Bi₅Se₅S₂ (C2/m)
functional: r2SCAN+rVV10
shear modulus: 14.9 GPa
Young's modulus: 39.7 GPa
Poisson ratio: 0.34
density: 7.44 g/cm³
hydrostatic bulk modulus: 39.6 GPa
universal anisotropy index: 0.81

La2Mg4CoRh (Amm2)
functional: r2SCAN
site moments (Co): 1.63 μB

V₅W₂Mo₅ (C2/m)
functional: r2SCAN
reflectance (450 nm): 57 %
reflectance (550 nm): 58 %
reflectance (633 nm): 60 %
reflectance (650 nm): 61 %

Ba₂MgZrSe₅ (Cmc2₁)
functional: r2SCAN+rVV10
volume: 28.4 Å³/atom

Sr₂CdO₃ (I4/mmm)
functional: RPA@r2SCAN
energy of formation: -2.42 eV/atom

Pt3Au (P-3m1)
functional: r2SCAN
energy of formation: 0.01 eV/atom

CrB-type YGe (Cmcm)
functional: r2SCAN
electron phonon coupling lambda: 0.32
three lowest branches share of lambda: 36 %
superconducting temperature: 0.00 K
superconducting temperature anisotropic: 0.00 K
Sommerfeld coefficient with phonon enhancement: 2.7 mJ/(K² mol of formula units)
states of both spins at Fermi level: 0.44 per eV per atom

Pu(TeO3)2 (P21/c)
functional: r2SCAN
site moments (Pu): 3.55 μB

Li2ZnSiO4 (P21/c), (010) surface, ending in LiZnO2 over SiO
functional: r2SCAN
calculated gap at face: 4.19 eV

a-Se₅₉.₂S₁₄.₈Sb₁₄Ge₁₂
functional: a learned potential
density: 4.215 g/cm³
number density: 32.855 atoms/nm³

Y₂CoCuAl₄ (Amm2)
functional: r2SCAN
absorption of a small sphere in water (400 to 700 nm): 16 μm²/μm³
absorption of a small sphere in water (700 to 1350 nm): 4.9 μm²/μm³

LaNi2Sn2 (P4/nmm)
functional: r2SCAN
unscreened plasma energy of free electrons: 4.34 eV
least unscreened plasma energy over polarisations: 3.82 eV
lowest plasmon: 13.83 eV
plasmonic quality −ε1/ε2 at 633 nm: 0.09
sunlight absorbed by an opaque piece: 45 %
daylight through a 10 nm film: 38 %